We ran r2SCAN meta-GGA on Ti3CuC (Cmcm) and found that its resistivity × MFP, worst axis is 27.9 ×10⁻¹⁶ Ω m². We ran r2SCAN meta-GGA on Sc6Au5In (Immm) and found that its resistivity × MFP, worst axis is 16.1 ×10⁻¹⁶ Ω m². When HfTa2Co3Zn6 (Cmm2) (on the lattice of HfTa2Rh3Zn6) is calculated with HSE06 hybrid DFT, the computed energy gap is 0.00 eV. When In2Nb3S6 (R32) is calculated with r²SCAN+rVV10, the reflectance at 450 nm is 41 %, the reflectance at 550 nm is 36 %, the reflectance at 633 nm is 38 % and the reflectance at 650 nm is 40 %.